Calculations on RuIr3 (space group Pm-3m) with r2SCAN yield a conventional cell volume of 56.28 Å³, a number of formula units Z of 1 and a volume per atom of 14.07 Å³.
Calculations on PbMgCd2Zn2Se6 (space group Cm) with HISS yield a conventional cell volume (24 atoms) of 638.9 Å³.
Calculations on Fe4PdPt15 (space group P4/mmm) with r2SCAN yield a conventional cell volume (20 atoms) of 295.0 Å³.
With r2SCAN0, we obtain for AgGaSe2 (space group C2) a conventional cell volume of 196.9 Å³, a number of formula units Z of 2 and a volume per atom of 24.61 Å³.
With r2SCAN+rVV10, we obtain for Ti₂VFe₆AlSi₂ (space group Immm, #71) a conventional cell volume (24 atoms) of 269.0 Å³ and a volume per atom of 11.21 Å³.
With PBEsol, we obtain for TiSiSe (space group P4/nmm, #129) a conventional cell volume of 94.56 Å³ and a number of atoms in the cell of 6.
Calculations on LiYAlB6 (space group Pmma) with r2SCAN yield a conventional cell volume (18 atoms) of 174.1 Å³.
With rVV10, we obtain for WTaS₃Se (space group P3m1, #156) a conventional cell volume of 119.3 Å³ and a number of formula units Z of 1.
Calculations on Sn₂ZrS₃Se₃ (space group P3m1, #156) with PBE+D3(BJ) yield a conventional cell volume (9 atoms) of 213.4 Å³ and a volume per atom of 23.71 Å³.
With LDA, we obtain for potassium silver fluoride (KAgF₆) (space group R3̄m, #166) a conventional cell volume (hexagonal axes) of 320.1 Å³, a number of formula units Z of 3 and a volume per atom of 13.34 Å³.
Calculations on Al2NP (space group R3m) with rVV10 yield a conventional cell volume (hexagonal axes) of 185.5 Å³, a number of formula units Z of 3 and a volume per atom of 15.46 Å³.
With r2SCAN, we obtain for protactinium carbide (PaC) (space group Fm3̄m, #225) a conventional cell volume (Z = 4) of 131.6 Å³.
Calculations on hexagonal diamond Sn (space group P6₃/mmc, #194) with PET-OMAD-S (machine-learned potential) yield a conventional cell volume (4 atoms) of 139.1 Å³.
With RPBE, we obtain for AgInTe2 (space group P3m1) a conventional cell volume (4 atoms) of 148.4 Å³.
With PBE, we obtain for cadmium magnesium sulfide (CdMgS₂) (space group R3m, #160) a conventional cell volume (hexagonal axes) of 293.6 Å³, a number of atoms in the cell of 12 and a volume per atom of 24.47 Å³.
With PBEsol, we obtain for ZnS (space group I4/m) a conventional cell volume of 366.7 Å³ and a number of atoms in the cell of 16.